First-principles data

Q: What does DFT (PBEsol) give for VS2 (space group Fd-3m)?
A: The conventional cell volume (Z = 16) is 769.2 Å³.

Task: estimate the DFT (PBEsol) result for 2H delafossite CuGaO₂.
Answer: unit cell volume 87.53 Å³ and number of formula units Z 2

Task: estimate the PBEsol+D3(BJ) result for Li2BaS2 (space group I4/mmm).
Answer: cell volume V 189.7 Å³ and number of atoms in the cell 10

Task: estimate the PET-OMat-S (machine-learned potential) result for Ca4LaYN4 (space group P2/m).
Answer: unit cell volume 213.7 Å³, number of atoms in the cell 10 and volume per atom 21.37 Å³